First-principles data

formula	symmetry	system	functional	result
Cu3TeS4	Pmn2_1	-	r2SCAN	interband ε_2 averaged over 800–2500 nm 10
Cr3Ba2As2O2	I4/mmm	Vac_O^0 center, O-rich growth conditions	r2SCAN	formation energy 5.29 eV
MoW14V	Cmmm	-	r2SCAN	single-crystal elastic constant C44 171 GPa; single-crystal elastic constant C55 142 GPa; single-crystal elastic constant C66 143 GPa
Zn2PdTa	P4/mmm	-	r2SCAN	minimum palladium–zinc bond distance d_min 2.62 Å; minimum tantalum–zinc bond distance d_min 2.80 Å